Computed values

TcDyB2 in No. 62, compare: mixture by BEEF-vdW -> formation energy in BEEF-vdW -0.574 eV per atom, spread of the formation energy over BEEF-vdW's ensemble 0.061 eV per atom, spread of the energy above the mixture of its competing phases 26 meV per atom, share of the ensemble in which it lies below the mixture of its competing phases 89 %